{"formula": "monoclinic Sn2CoFe", "sg": "P2/m, monoclinic", "xc": "MACE-MPA-0 (machine-learned potential)", "unit cell volume [Å³]": 208.9, "number of formula units Z": 3, "volume per atom [Å³]": 17.41}
{"formula": "tetragonal Bi2CaS2F4", "sg": "I4/mmm, tetragonal", "xc": "r²SCAN", "unit cell volume (18 atoms) [Å³]": 295.9, "volume per atom [Å³]": 16.44}
{"formula": "rock-salt barium telluride", "sg": "Fm-3m, cubic", "xc": "r²SCAN", "unit cell volume [Å³]": 352.3, "number of atoms in the cell": 8}
{"formula": "ZnWO4", "sg": "P2/c", "xc": "r2SCAN+D4", "unit cell volume (12 atoms) [Å³]": 130.4}
{"formula": "monoclinic Au3Rb6IBr2", "sg": "C2/m, monoclinic", "xc": "r2SCAN+rVV10", "unit cell volume [Å³]": 999.6, "number of atoms in the cell": 24}
{"formula": "orthorhombic SiGe", "sg": "Imm2, orthorhombic", "xc": "SevenNet-0 (machine-learned potential)", "unit cell volume [Å³]": 352.7, "number of formula units Z": 8, "volume per atom [Å³]": 22.04}
{"formula": "orthorhombic Sn2MnBaSe4", "sg": "Cmcm, orthorhombic", "xc": "r2SCAN+rVV10", "unit cell volume (Z = 4) [Å³]": 905.6, "volume per atom [Å³]": 28.30}
{"formula": "Ta3VFe4P4", "sg": "Pm", "xc": "PET-OMat-S (machine-learned potential)", "unit cell volume (Z = 1) [Å³]": 148.8, "volume per atom [Å³]": 12.40}
{"formula": "Ag7Hg2Cl11", "sg": "C2/m", "xc": "r²SCAN", "unit cell volume (Z = 2) [Å³]": 941.6, "volume per atom [Å³]": 23.54}
{"formula": "monoclinic PtLa2Si2", "sg": "C2/m, monoclinic", "xc": "GGA-PBEsol", "unit cell volume (Z = 4) [Å³]": 454.5}
{"formula": "rhombohedral Cu4CsP3", "sg": "R-3m, rhombohedral", "xc": "r²SCAN", "unit cell volume (hexagonal axes) [Å³]": 444.7, "number of atoms in the cell": 24}
{"formula": "thortveitite (scandium disilicate)", "sg": "C2/m, monoclinic", "xc": "PW91", "unit cell volume (Z = 2) [Å³]": 258.3}
{"formula": "hexagonal Au5Sr", "sg": "P6/mmm, hexagonal", "xc": "PET-OMat-S (machine-learned potential)", "unit cell volume (Z = 1) [Å³]": 131.5}
{"formula": "hcp barium metal", "xc": "GGA-PBE", "unit cell volume [Å³]": 128.3, "number of atoms in the cell": 2}
{"formula": "triclinic Mn(H2PO4)2·4H2O", "sg": "P-1, triclinic", "xc": "r2SCAN+U+rVV10", "unit cell volume (Z = 2) [Å³]": 476.3, "volume per atom [Å³]": 8.820}
{"formula": "trigonal NiPtPd", "sg": "P3m1, trigonal", "xc": "GGA-PBEsol", "unit cell volume [Å³]": 40.62, "number of formula units Z": 1}
{"formula": "tetragonal AlZn3Sr", "sg": "I4mm, tetragonal", "xc": "r²SCAN", "unit cell volume (10 atoms) [Å³]": 205.5, "volume per atom [Å³]": 20.55}
{"formula": "monoclinic SnGeSi4N8", "sg": "Pm, monoclinic", "xc": "MACE-MPA-0 (machine-learned potential)", "unit cell volume [Å³]": 166.6, "number of atoms in the cell": 14, "volume per atom [Å³]": 11.90}
{"formula": "monoclinic Fe4O3F5", "sg": "Cm, monoclinic", "xc": "r2SCAN+U", "unit cell volume (Z = 4) [Å³]": 539.5, "volume per atom [Å³]": 11.24}
{"formula": "AlB2-type ScB2", "sg": "P6/mmm", "xc": "GGA-PBE", "unit cell volume (3 atoms) [Å³]": 30.21}
{"formula": "tetragonal InSc2N3", "sg": "I4/mmm, tetragonal", "xc": "SevenNet-0 (machine-learned potential)", "unit cell volume [Å³]": 143.5, "number of formula units Z": 2}
{"formula": "orthorhombic Cu2ClF3", "sg": "Cmc21, orthorhombic", "xc": "HSE06+D3", "unit cell volume [Å³]": 340.8, "number of formula units Z": 4}
{"formula": "monoclinic Zn4Se2STe", "sg": "Pm, monoclinic", "xc": "GGA-PBEsol", "unit cell volume [Å³]": 183.3, "number of formula units Z": 1, "volume per atom [Å³]": 22.92}
{"formula": "Zn2TeSe", "sg": "P-4m2", "xc": "HSE06+D3", "unit cell volume [Å³]": 99.16, "number of formula units Z": 1, "volume per atom [Å³]": 24.79}